Simulation summary

r²SCAN run on InMn4NiSe8 (#216) (remark: doubtful) finished: unit cell volume = 1237 Å³, number of formula units Z = 4
r²SCAN run on Cd5SeTe4 (#82) finished: cell volume V = 677.4 Å³, number of formula units Z = 2
r²SCAN+rVV10 run on CoPS3 (C2/m) finished: cell volume (Z = 4) = 348.1 Å³
r²SCANh run on rutile GeO2 (#136) finished: unit cell volume = 55.14 Å³, number of formula units Z = 2
r²SCAN run on SrMgCu2Ag2 (#164) finished: unit cell volume = 123.7 Å³, number of formula units Z = 1
PET-MAD-S 1.6 (machine-learned potential) run on Nb2Pt3 (#71) finished: unit-cell volume = 161.0 Å³, number of formula units Z = 2
PBE+D3(BJ) run on Hf3ZrO8 (#121) finished: volume of the conventional unit cell = 269.0 Å³, number of formula units Z = 2
r²SCAN+rVV10 run on C10H12AgN5O3 (#15) finished: unit cell volume = 1226 Å³, number of atoms in the cell = 124